{"formula": "Cr2O5", "sg": "C2/c", "xc": "r²SCAN+U", "volume [Å³ per atom]": 12.5}
{"formula": "LuZr2B6", "sg": "R-3m, no. 166", "xc": "PET-OMAD-S (machine-learned potential)", "formation energy [eV per atom]": -0.93}
{"formula": "CuI", "sg": "P3m1", "case": "sheet, 3 layers", "xc": "DFT-LDA", "cleavage energy [J/m²]": 0.15}
{"formula": "AlRhF6", "sg": "R-3, no. 148", "xc": "r2SCAN meta-GGA", "density [g/cm³]": 4.56, "energy above competing phases [meV/atom]": 39, "cohesive energy [eV/atom]": 4.59}